Computed values

At the r²SCAN level, the (11-20) surface of B82-Zr2Al [P63/mmc] (ending in Zr2Al over Zr2Al) shows a perpendicular relaxation of the outermost aluminum atoms away from the slab's central plane of -0.01 Å. According to r²SCAN, Ag4OF2(100) surface [C2/m] (half a plane of F termination above 2 Ag) has a perpendicular relaxation of the outermost fluorine atoms away from the slab's central plane of -0.28 Å. According to r²SCAN, B1 RbF(100) surface (RbF termination above RbF) has a perpendicular relaxation of the outermost rubidium atoms away from the slab's central plane of 0.01 Å and a perpendicular relaxation of the outermost fluorine atoms away from the slab's central plane of -0.05 Å. According to r²SCAN, the (0001) surface of TaNbC2 [R-3m] (ending in half a plane of Nb over C) has a perpendicular relaxation of the outermost niobium atoms away from the slab's central plane of -0.30 Å. At the r²SCAN level, D1a MoNi4(101) surface (Ni termination above Ni and Mo) shows a perpendicular relaxation of the outermost nickel atoms away from the slab's central plane of -0.13 Å. At the r²SCAN level, marcasite-type RuAs2(110) surface [Pnnm] (As termination above As and 2 Ru) shows a perpendicular relaxation of the outermost arsenic atoms away from the slab's central plane of -0.53 Å. At the r2SCAN+rVV10 level, Ba5CrN5(11-1) surface [C2/m] (N termination above 2 Ba) shows a perpendicular relaxation of the outermost nitrogen atoms away from the slab's central plane of -0.39 Å. According to r2SCAN+rVV10, the (001) surface of SrSc2Se4 [Pnma] (ending in Se over Sr) has a perpendicular relaxation of the outermost selenium atoms away from the slab's central plane of 0.03 Å. At the r²SCAN level, double perovskite Ca2InNbO6(010) surface (O termination above O) shows a perpendicular relaxation of the outermost oxygen atoms away from the slab's central plane of -0.11 Å. At the r²SCAN level, PdS2O7(12-1) surface [P2_1/c] (half a plane of O termination above 2 O, half a plane of O and SO2) shows a perpendicular relaxation of the outermost oxygen atoms away from the slab's central plane of 0.08 Å. At the r2SCAN+U level, BaMnP2O7(001) surface [P-1] (BaO termination above PO2) shows a perpendicular relaxation of the outermost oxygen atoms away from the slab's central plane of 0.16 Å and a perpendicular relaxation of the outermost barium atoms away from the slab's central plane of -0.53 Å. At the r²SCAN level, LaYO3(120) surface [Imma] (O termination above LaYO) shows a perpendicular relaxation of the outermost oxygen atoms away from the slab's central plane of 0.07 Å. At the r2SCAN+rVV10 level, Ag2RuO2F4(110) surface [C2/m] (F termination above Ag) shows a perpendicular relaxation of the outermost fluorine atoms away from the slab's central plane of -0.17 Å. At the r2SCAN+rVV10 level, the (001) surface of CaLa2Se4 [I-42d] (ending in half a plane of La over 2 Se) shows a perpendicular relaxation of the outermost lanthanum atoms away from the slab's central plane of -0.29 Å. At the r²SCAN level, the (021) surface of ScGe2 [Cmcm] (ending in Ge over Ge and Sc) shows a perpendicular relaxation of the outermost germanium atoms away from the slab's central plane of 0.01 Å. According to r2SCAN+rVV10, C10H10Cl4MnN2(22-1) surface [C2/c] (H (out of HCl) termination above half a plane of H, Cl (out of HCl) and CH) has a perpendicular relaxation of the outermost hydrogen atoms away from the slab's central plane of 0.15 Å. At the r²SCAN level, ZrTi4N(100) surface [C2/c] (half a plane of Zr termination above Ti) shows a perpendicular relaxation of the outermost zirconium atoms away from the slab's central plane of -0.18 Å. According to r2SCAN+rVV10, Sr3InO(111) surface [Pm-3m] (half a plane of O termination above Sr3In) has a perpendicular relaxation of the outermost oxygen atoms away from the slab's central plane of -0.56 Å. At the r²SCAN level, MgCN2(10-11) surface [P6_3/mmc] (half a plane of Mg termination above N) shows a perpendicular relaxation of the outermost magnesium atoms away from the slab's central plane of -0.44 Å. According to r²SCAN, BaBi2B4O10(10-2) surface [P2_1/c] (O termination above B) has a perpendicular relaxation of the outermost oxygen atoms away from the slab's central plane of -0.11 Å. At the r²SCAN level, a (001)-oriented surface of wadsleyite (Mg2SiO4) (half a plane of Mg4O4 termination above 2 O) shows a perpendicular relaxation of the outermost oxygen atoms away from the slab's central plane of 0.11 Å and a perpendicular relaxation of the outermost magnesium atoms away from the slab's central plane of -0.19 Å. According to r2SCAN+U, Y2NiAlO6(010) surface [P2_1/c] (O termination above O and Y) has a perpendicular relaxation of the outermost oxygen atoms away from the slab's central plane of -0.18 Å. According to r²SCAN, monoclinic NiP2(001) surface [C2/c] (P termination above Ni) has a perpendicular relaxation of the outermost phosphorus atoms away from the slab's central plane of -0.17 Å. According to r²SCAN, YInO3(100) surface [Pnma] (2 O termination above YO) has a perpendicular relaxation of the outermost oxygen atoms away from the slab's central plane of -0.31 Å.